Computed values

cobalt triphosphide (space group Im-3, No. 204) by r2SCAN meta-GGA => magnetic moment 0.00 μB/formula unit
Bi2RuO5 (space group P1) by r2SCAN+rVV10 => magnetic moment 0.00 μB/formula unit
Fe3MoTa4 (space group I4/mmm, No. 139) by DFT (PBEsol) (remark: another spin order may be lower) => magnetic moment 1.77 μB/formula unit
SnFeSc2C (space group P4/mmm, No. 123) by r2SCAN meta-GGA => magnetic moment 0.00 μB/formula unit
PdTl2KCl5 (space group P4/mmm, No. 123) by HSE06 hybrid DFT => magnetic moment 0.00 μB/formula unit
Y2CoRhB4 (space group Pmn21) by r2SCAN meta-GGA => magnetic moment 0.00 μB/formula unit
AgTi (space group Pm-3m, No. 221) by r2SCAN-L (remark: another spin order may be lower) => magnetic moment 1.15 μB/formula unit
Y4S5 (space group I4/m, No. 87) by DFT-LDA => magnetic moment 0.00 μB/formula unit